Calculated properties

With r²SCAN, we obtain for Ga2 S2 Th3 [Immm] a magnetic moment per atom of 0.00 Bohr magnetons per atom.
Calculations on Cu1 O2 S1 Si1 [Pmc21] (external pressure of 1 GPa) with r2SCAN+D3(BJ) (remark: doubtful: the k-mesh, or the interpolation on it, may be too coarse) yield a magnetic moment per atom of 0.08 Bohr magnetons per atom.
Calculations on Ag2CuF6 [P21/c] with r2SCAN+U yield a magnetic moment per atom of 0.00 Bohr magnetons per atom.
With r2SCAN+rVV10, we obtain for Mn1 Nb1 S5 [P21/m] a magnetic moment per atom of 0.00 Bohr magnetons per atom.
Calculations on the F6 K1 Rh1 (11-20) surface [R-3] (11.2 Å thick film) with PBEsol yield a magnetic moment per atom of 0.25 Bohr magnetons per atom.
Calculations on F9 Ni2 Sr1 Tl3 [P-3m1] with r2SCAN+U yield a magnetic moment per atom of 0.00 Bohr magnetons per atom.
With PBEsol, we obtain for Co1 P1 Zr1 [Pnma] a magnetic moment per atom of 0.00 Bohr magnetons per atom.
Calculations on Cu3 F9 Rh1 [Cc] with r2SCAN+U yield a magnetic moment per atom of 0.08 Bohr magnetons per atom.
With r2SCAN+rVV10, we obtain for Cr2 Hg2 Se6 Ta1 [C2/m] a magnetic moment per atom of 0.49 Bohr magnetons per atom.
Calculations on Cl5 Gd1 Ra1 [C2/c] with r2SCAN+rVV10 yield a magnetic moment per atom of 1.00 Bohr magnetons per atom.
With r²SCAN, we obtain for Cs2 Fe1 H6 Li1 [P-3m1] a magnetic moment per atom of 0.00 Bohr magnetons per atom.
Calculations on B1 Ge1 Li1 O4 [I-4] with HSE06 yield a magnetic moment per atom of 0.00 Bohr magnetons per atom.
With r²SCAN, we obtain for La3IrIn [Cm] a magnetic moment per atom of 0.00 Bohr magnetons per atom.
Calculations on Ag3 F8 Ge1 [C222] with r²SCAN yield a magnetic moment per atom of 0.08 Bohr magnetons per atom.
With r²SCAN, we obtain for ordered MnSb0.5As0.25P0.25 [P-3m1] a magnetic moment per atom of 1.58 Bohr magnetons per atom.
With HSEsol, we obtain for LaTaO4 [P21] a magnetic moment per atom of 0.00 Bohr magnetons per atom.